First-principles data

Compound; Symmetry; Theory; Result
TlGe2SbSe6; P1; r2SCAN+rVV10; "unit cell volume 288.8 Å³; number of formula units Z 1; volume per atom 28.88 Å³"
gold; R-3m; GAM; cell volume V (hexagonal axes, 9 atoms) 169.7 Å³
Ca2SnSiO6; C2/m; WC; "cell volume V 217.4 Å³; number of formula units Z 2"
AgLiMnAsTe4; I-4; PBEsol; "unit cell volume 475.8 Å³; number of formula units Z 2"